Calculated properties

r2SCAN with HSE06 band edges predicts that the crystalline Pt3Ta/amorphous HfO2 interface (remark: a learned potential made the glass; doubtful) has a p-SBH of 3.301 eV. r2SCAN+rVV10 with HSE06 band edges gives Cs2TeBr6(100) [Fm-3m] with a NbP(001) [I4_1md] overlayer (remark: this method failed a lab check: a barrier's change between two metals on one substrate) a p-SBH of 1.55 eV. r2SCAN with HSE06 band edges gives crystalline NbWC2 on amorphous Al2O3 (remark: a learned potential made the glass; doubtful) a p-SBH of 4.406 eV. r2SCAN with HSE06 band edges predicts that crystalline Pt3Ru on amorphous ZrO2 with 4.5 O/nm² between them (remark: a learned potential made the glass; doubtful) has a p-SBH of 2.189 eV. r2SCAN with HSE06 band edges predicts that the Ga3Co/amorphous HfO2 interface (remark: a learned potential made the glass; doubtful) has a p-SBH of 4.048 eV. r2SCAN with HSE06 band edges predicts that the W3Hf/amorphous ZrO2 interface (remark: a learned potential made the glass; doubtful) has a p-SBH of 3.96 eV. r2SCAN with HSE06 band edges gives the crystalline IrRh/amorphous ZrO2 interface, with 4.5 interfacial O atoms per nm² (remark: a learned potential made the glass; doubtful) a p-SBH of 2.517 eV. r2SCAN with dielectric-dependent hybrid r2SCAN band edges gives the epitaxial Lu2O3/Si(111) interface (remark: this method failed its lab check) a valence-band offset ΔEv (barrier for holes from Si into Lu2O3) of 2.51 eV and an Ec(Lu2O3) − Ev(Si) of 3.60 eV. r2SCAN with HSE06 band edges gives the Ta3Sc/amorphous ZrO2 interface (remark: a learned potential made the glass; doubtful) a p-SBH of 4.16 eV. r2SCAN with HSE06 band edges predicts that crystalline Nb3Ru on amorphous HfSiO4 with 4.5 O/nm² between them (remark: a learned potential made the glass; doubtful) has a p-SBH of 4.316 eV. r2SCAN+rVV10 with HSE06 band edges predicts that the Pt3Sn(111)–BiOI monolayer interface (remark: this method failed a lab check: a barrier's change between two contacts, against spectra) has a p-SBH of 2.01 eV. r2SCAN with HSE06 band edges predicts that the crystalline TiWC2/amorphous HfSiO4 interface, with 4.5 interfacial O atoms per nm² (remark: a learned potential made the glass; doubtful) has a p-SBH of 4.599 eV. r2SCAN with HSE06 band edges predicts that the largely disordered La3Ir/amorphous ZrO2 interface, with 7 interfacial O atoms per nm² (remark: a learned potential made the glass; doubtful) has a p-SBH of 4.402 eV. r2SCAN with hybrid band edges gives amorphous Ti0.8Si0.2O2 on SiGe (remark: a learned potential made the glass; this method failed its lab check) a valence-band offset ΔEv (barrier for holes from SiGe into Ti0.8Si0.2O2) of 3.614 eV. r2SCAN with HSE06 band edges gives Sb3Sc on amorphous HfO2 (remark: a learned potential made the glass; doubtful) a p-SBH of 4.145 eV. r2SCAN with HSE06 band edges predicts that the Mg3Be/amorphous HfSiO4 interface (remark: a learned potential made the glass; doubtful) has a p-SBH of 5.061 eV. r2SCAN with HSE06 band edges gives the crystalline Mo3VN4/amorphous HfO2 interface (remark: a learned potential made the glass; doubtful) a p-SBH of 4.03 eV. r2SCAN with HSE06 band edges predicts that the largely disordered Ba3Ta/amorphous HfO2 interface (remark: a learned potential made the glass; doubtful) has a p-SBH of 4.669 eV. r2SCAN with HSE06 band edges gives largely disordered IrTi on amorphous Al2O3 with 7 O/nm² between them (remark: a learned potential made the glass; doubtful) a p-SBH of 3.82 eV. r2SCAN with HSE06 band edges gives the largely disordered RuSc/amorphous ZrO2 interface, with 2 interfacial O atoms per nm² (remark: a learned potential made the glass; doubtful) a p-SBH of 4.252 eV. r2SCAN with HSE06 band edges gives crystalline TaWN2 on amorphous ZrO2 (remark: a learned potential made the glass; doubtful) a p-SBH of 3.584 eV.